With r²SCAN with HSE06 band edges, we obtain for ErSb deposited on InGaP2(110) (remark: this method failed a lab check: a barrier's change between two contacts on one III–V crystal; this method failed a lab check: a barrier's change between two nitrides or other such compounds on Si or Ge; 4f levels left out) an electron Schottky barrier of 0.804 eV and a hole Schottky barrier of 0.930 eV.

With r²SCAN, we obtain for tetragonal Hf2In4Ga (P4/mbm, #127) an intensity reflection coefficient at 450 nm of 54 %, an intensity reflection coefficient at 550 nm of 54 %, an intensity reflection coefficient at 633 nm of 54 % and an intensity reflection coefficient at 650 nm of 55 %.

Calculations on Rb2Ge2Se5 (C2/c) with r²SCAN+rVV10 yield a cell volume per atom of 32.1 Å³/atom.

With r²SCAN, we obtain for rhombohedral ordered Hg0.5Zn0.5S (R3m, #160) a κL along a at 300 K (BTE, r2SCAN) of 2.00 W m⁻¹ K⁻¹, a phonon thermal conductivity along b at 300 K from r²SCAN Boltzmann transport calculations of 2.00 W m⁻¹ K⁻¹, a lattice thermal conductivity along the c axis at 300 K (BTE, r2SCAN) of 1.18 W m⁻¹ K⁻¹, a mean free path above which phonons carry half of the heat at 300 K (Boltzmann transport, r²SCAN) of 9.0 nm, a r2SCAN-BTE orientationally averaged lattice thermal conductivity at 300 K in the isotopically pure limit of 1.75 W m⁻¹ K⁻¹ and a four-phonon contribution to the total scattering rate of heat-carrying phonons at 300 K (BTE, r2SCAN) of 30.5 %.